Computed values

Within HSE06, Zr3TiC (Pm-3m) is found to have a unit cell volume of 94.18 Å³ and a number of atoms in the cell of 5.
Rb2CuCrSe4 (Fddd) was studied in r2SCAN+rVV10, where its volume of the conventional unit cell (64 atoms) equals 1812 Å³.
Within r2SCAN+rVV10, pyrite-type platinum dibismuthide (Pa-3) is found to have a volume of the conventional unit cell (12 atoms) of 305.4 Å³.
Within PET-MAD-S 1.6 (machine-learned potential), TlNaPb2I6 (P4/mmm) is found to have a unit cell volume of 495.9 Å³, a number of atoms in the cell of 10 and a volume per atom of 49.59 Å³.
Within PBEsol, AuInS2 (Pmn2_1) is found to have a cell volume (Z = 2) of 196.2 Å³.
CaLuSe2 (R-3m) was studied in PBEsol, where its volume of the unit cell (hexagonal axes, 12 atoms) equals 275.3 Å³.
Within r2SCAN, CaIn (Pm-3m) is found to have a cell volume (Z = 1) of 56.94 Å³ and a volume per atom of 28.47 Å³.
Within r2SCAN, langasite-type Ca3Al3Si2NbO14 is found to have a unit cell volume of 273.7 Å³, a number of atoms in the cell of 23 and a volume per atom of 11.90 Å³.